formula & space group & case & functional & result \\
\hline
MoWC2 & P-6m2 & - & PBEsol & DOS within ~0.2 eV of E$_{F}$ 0.170 states/eV per atom \\
rock salt CTi & No. 225 & pressure: 6 GPa & r2SCAN & DOS within ~0.2 eV of E$_{F}$ 0.129 states/eV per atom; free-carrier plasma energy averaged over all directions 3.831 eV; ρ$_{0λ}$ averaged over transport directions 23.23 10⁻¹⁶ Ω m² \\
gamma-CuTi & No. 129 & - & r2SCAN & DOS within ~0.2 eV of E$_{F}$ 0.582 states/eV per atom; Fermi-surface average of v$_{F}$ 3.900 10⁵ m/s \\
CY$_{2}$ & No. 166 & (0001) biaxial strain, ε = +1.5% & PBEsol & DOS within ~0.2 eV of E$_{F}$ 0.968 states/eV per atom; Fermi-surface average of v$_{F}$ 2.101 10⁵ m/s; c-axis Drude plasma frequency 1.627 eV; ρ$_{0λ}$ averaged over transport directions 18.59 10⁻¹⁶ Ω m²; basal-plane ρλ 14.81 10⁻¹⁶ Ω m²; bulk resistivity × MFP, c direction 38.05 10⁻¹⁶ Ω m² \\